Computed values

According to r²SCAN, La3PdAg (space group P-1) has a V_zz at the Pd nucleus of 7.42 ×10²¹ V/m², a (V_xx − V_yy)/V_zz at the Pd site of 0.98, an absolute value of eQV_zz/h at the palladium nucleus of 118 MHz, a highest nuclear quadrupole resonance frequency of palladium of 31.4 MHz, a V_zz at the Ag nucleus of 8.51 ×10²¹ V/m² and a (V_xx − V_yy)/V_zz at the Ag site of 0.52.
At the r²SCAN+rVV10 level, trigonal V2TbK2RbO8(0001) (space group P-3m1) (remark: 4f levels left out) shows an E_vac − E_VBM of 6.26 eV.